First-principles data

DFT (r2SCAN) run on Ag5(PO4)Se [P4/nmm], (100) surface, ending in 2 Ag over O finished: surface energy σ = 0.47 J/m²
DFT (r2SCAN) run on V₇Mo [#166] finished: incompressibility = 166 GPa
HSE06 + spin-orbit coupling run on MgIn₂Te₄ [#82], holes finished: thermoelectric power at 300 K and a carrier density of 1e+18 cm⁻³ = 482 uV/K, thermoelectric power at 300 K and a carrier density of 1e+19 cm⁻³ = 291 uV/K, thermoelectric power at 300 K and a carrier density of 1e+20 cm⁻³ = 129 uV/K, thermoelectric power at 300 K and a carrier density of 1e+21 cm⁻³ = 37 uV/K
DFT (r2SCAN) run on NiPdZnAl [#99] finished: Ni 3d contribution to N(EF) in states per eV per Ni atom = 0.57, Pd 4d contribution to N(EF) in states per eV per Pd atom = 0.25, Zn 3d contribution to N(EF) in states per eV per Zn atom = 0.009, Al 3p contribution to N(EF) in states per eV per Al atom = 0.30
DFT (r2SCAN) run on Pd₂AgAl [#123] finished: CIE L* = 81, a* value = 5, b* value = 6, chroma in the CIE L*a*b* colour space = 8
DFT (r2SCAN) run on Sc₅Al [#65] finished: largest spin magnetic moment in an atom-centered sphere = 0.42 Bohr magnetons
r2SCAN + spin-orbit coupling run on Ba₃SrSi₂ [#26], holes (remark: The undoped crystal's own electrons and holes change the coefficient by 10 μV/K or more up to 10¹⁹ per cm³ at 600 K and up to 10²⁰ at 900 K, and the second set's often at heavier doping and lower temperature too. Those values, of which some even have their sign reversed, hang on the gap, and on giving electrons and holes the same relaxation time. r2SCAN usually makes a gap too narrow. HSE06 gives these bands a gap of 0.60 eV) finished: thermoelectric power at 900 K and a carrier density of 1e+18 cm⁻³ = -102 uV/K, thermoelectric power at 900 K and a carrier density of 1e+20 cm⁻³ = 296 uV/K, thermoelectric power at 900 K and a carrier density of 1e+21 cm⁻³ = 155 uV/K
PBEsol+DMFT at 600 K with U = 5 eV and a fixed double counting run on NiPd₃Cu₂ [#164], u: 5.0, double counting: fixed, bands: pbesol, kelvin: 600 finished: proportion of states on the magnetic ions at the poorer edge of the DMFT band gap, defined as 0 if the gap is absent or set by a broad band = 0.00 %